Calculated properties

Ac2UNpO8 (P-1) | r2SCAN meta-GGA | electron effective mass in a direction tilted 6 degrees from the c axis: 17 m_0 | m$_{e}$* at 9° from [1$\bar{1}$0]: 33 m_0
CrNbO$_{4}$ (C2/m, no. 12) | r2SCAN+U | electron effective mass m$_{e}$* along the b direction: 1.1 m_0 | m$_{e}$* (35° from a*): 2.4 m_0 | electron effective mass in a direction tilted 35 degrees from the c axis: 5.4 m_0
BiCdVO$_{5}$ (Pna2$_{1}$, no. 33) | r2SCAN meta-GGA | conduction-band effective mass along c: 2.1 m_0 | electron effective mass m$_{e}$* along the b direction: 2.8 m_0 | m$_{e}$* along a: 4.3 m_0
YScI$_{6}$ (C2, no. 5) | r2SCAN+rVV10 | m$_{e}$* (14° from a*): 1.5 m_0 | electron effective mass m$_{e}$* along the b direction: 1.6 m_0 | electron effective mass in a direction tilted 14 degrees from the c axis: 2.5 m_0
Ca$_{5}$Al$_{2}$Sb$_{6}$ (Pbam, no. 55) | r2SCAN+rVV10 | electron effective mass m$_{e}$* along the b direction: 0.25 m_0 | conduction-band effective mass along c: 0.28 m_0 | m$_{e}$* along a: 4.1 m_0
Sc2OBr2 (C2/m) | r2SCAN+rVV10 | electron effective mass in a direction tilted 9 degrees from the c axis: 2.2 m_0 | m$_{e}$* (9° from a*): 3.2 m_0 | electron effective mass m$_{e}$* along the b direction: 3.4 m_0
Li3ScIn2O6 (C2/m) | r2SCAN meta-GGA | electron effective mass at 4° from c*: 0.68 m_0 | effective mass of electrons in the plane perpendicular to that direction: 0.39 m_0
SrAuF$_{6}$ (P$\bar{1}$, no. 2) | r2SCAN meta-GGA | m$_{e}$* at 6° from [011]: 16 m_0 | m$_{e}$* at 11° from [01$\bar{1}$]: 36 m_0 | m$_{e}$* (6° from a*): 39 m_0
HgFeCl14 (C2) | r2SCAN+rVV10 | m$_{e}$* along a: 12 m_0 | electron effective mass m$_{e}$* along the b direction: 13 m_0
K3LiPtO4 (C2/c) | r2SCAN meta-GGA | m$_{e}$* along a: 14 m_0 | electron effective mass m$_{e}$* along the b direction: 18 m_0
CsNaCeO$_{3}$ (P2$_{1}$/m, no. 11) | r2SCAN meta-GGA | electron effective mass m$_{e}$* along the b direction: 18 m_0
Cs$_{2}$Tl$_{2}$IrO$_{4}$ (C2/m, no. 12) | r2SCAN+rVV10 | electron effective mass m$_{e}$* along the b direction: 7.5 m_0 | electron effective mass at 10° from c*: 8.7 m_0 | electron mass 10° off the a-axis: 22 m_0
PtGe$_{3}$P$_{2}$ (P1, no. 1) | r2SCAN meta-GGA | m$_{e}$* at 11° from [1$\bar{1}$$\bar{1}$]: 0.12 m_0 | m$_{e}$* at 12° from [1$\bar{1}$1]: 0.24 m_0 | m$_{e}$* at 12° from [110]: 1.3 m_0
LiU$_{3}$O$_{8}$ (Amm2, no. 38) | r2SCAN+U | electron effective mass m$_{e}$* along the b direction: 8.2 m_0 | conduction-band effective mass along c: 34 m_0 | m$_{e}$* along a: 44 m_0
Co$_{2}$FePaO$_{6}$ (R3, no. 146) | r2SCAN+U | ab-plane effective electron mass: 12 m_0 | conduction-band effective mass along c: 11 m_0
Rb$_{2}$GeTe$_{3}$O$_{12}$ (R$\bar{3}$m, no. 166) | r2SCAN meta-GGA | ab-plane effective electron mass: 0.31 m_0 | conduction-band effective mass along c: 0.28 m_0
C$_{7}$H$_{8}$MnN$_{4}$O$_{3}$ (P$\bar{1}$, no. 2) | r2SCAN+rVV10 | m$_{e}$* at 8° from [011]: 1.6 m_0 | m$_{e}$* at 17° from [1$\bar{1}$0]: 3.6 m_0 | m$_{e}$* at 7° from [11$\bar{1}$]: 9.0 m_0
Li$_{2}$PbZrF$_{8}$ (I$\bar{4}$, no. 82) | r2SCAN meta-GGA | ab-plane effective electron mass: 20 m_0 | conduction-band effective mass along c: 43 m_0
KV(CO3)2 (P-1) | r2SCAN+U | electron mass 3° off the a-axis: 2.2 m_0 | conduction-band effective mass 13° off the ac-plane normal: 14 m_0
GdWO$_{4}$Br (P$\bar{1}$, no. 2) | r2SCAN meta-GGA | electron effective mass in a direction tilted 14 degrees from the c axis: 2.1 m_0 | electron mass 6° off the a-axis: 3.5 m_0 | conduction-band effective mass 7° off the ac-plane normal: 5.7 m_0
Co$_{2}$V$_{2}$O$_{7}$ (P2$_{1}$/c, no. 14) | r2SCAN+U | electron effective mass in a direction tilted 3 degrees from the c axis: 10 m_0 | electron effective mass m$_{e}$* along the b direction: 22 m_0
VS2Br2 (C2/m) | r2SCAN+rVV10 | effective electron mass m*$_{e}$ (∥ [10$\bar{1}$]): 3.1 m_0 | m$_{e}$* at 4° from [101]: 7.4 m_0 | electron effective mass m$_{e}$* along the b direction: 8.6 m_0
Na$_{2}$UNp$_{2}$S$_{6}$ (C2/m, no. 12) | r2SCAN+rVV10 | m$_{e}$* along a: 0.92 m_0 | electron effective mass m$_{e}$* along the b direction: 1.4 m_0 | electron effective mass perpendicular to the ab plane: 20 m_0
PbTiTeO$_{6}$ (P$\bar{3}$1c, no. 163) | r2SCAN meta-GGA | ab-plane effective electron mass: 0.60 m_0 | conduction-band effective mass along c: 1.5 m_0
ZnScVO$_{4}$ (C2/m, no. 12) | r2SCAN+U | m$_{e}$* at 25° from [101]: 1.8 m_0 | electron effective mass m$_{e}$* along the b direction: 2.0 m_0 | m$_{e}$* at 10° from [10$\bar{1}$]: 4.0 m_0
TbAl$_{3}$(BO$_{3}$)$_{4}$ (R32, no. 155) | r2SCAN meta-GGA | ab-plane effective electron mass: 6.9 m_0 | conduction-band effective mass along c: 1.4 m_0
CaAl2B28 (P1) | r2SCAN meta-GGA | m$_{e}$* at 23° from [1$\bar{1}$0]: 0.53 m_0 | m$_{e}$* at 18° from [11$\bar{1}$]: 0.93 m_0 | m$_{e}$* at 24° from [111]: 3.8 m_0
FePO4 (P-1) | r2SCAN+U | electron effective mass in a direction tilted 3 degrees from the c axis: 26 m_0 | electron effective mass m$_{e}$* (19° off the b-axis): 34 m_0
Y$_{2}$Pa$_{2}$Se$_{7}$ (Imm2, no. 44) | r2SCAN meta-GGA | m$_{e}$* along a: 1.1 m_0 | conduction-band effective mass along c: 3.6 m_0 | electron effective mass m$_{e}$* along the b direction: 12 m_0
RbPbScF$_{6}$ (Imma, no. 74) | r2SCAN meta-GGA | electron effective mass m$_{e}$* along the b direction: 0.84 m_0 | conduction-band effective mass along c: 0.87 m_0 | m$_{e}$* along a: 1.1 m_0
C$_{12}$H$_{4}$Br$_{4}$O$_{2}$ (P2$_{1}$/c, no. 14) | r2SCAN+rVV10 | m$_{e}$* (2° from a*): 6.3 m_0 | electron effective mass m$_{e}$* along the b direction: 17 m_0 | electron effective mass in a direction tilted 2 degrees from the c axis: 20 m_0
ordered AgTe$_{0.5}$S$_{1.5}$ (Cc, no. 9) | r2SCAN meta-GGA | electron effective mass m$_{e}$* along the b direction: 0.52 m_0 | m$_{e}$* (14° from a*): 0.56 m_0 | electron effective mass in a direction tilted 14 degrees from the c axis: 1.1 m_0